CaScS2 (R-3m) by r²SCAN => transparency bandwidth above the lowest plasmon energy 0.00 eV, bandwidth of hyperbolic dispersion 0.17 eV, chroma C* 27, CIELAB lightness 41, a* 24, b* (yellowness/blueness) 12
Li$_{2}$ZnGa (#216) by r²SCAN => transparency bandwidth above the lowest plasmon energy 0.27 eV, bandwidth of hyperbolic dispersion 0.00 eV, chroma C* 50, CIELAB lightness 72, a* 48, b* (yellowness/blueness) 16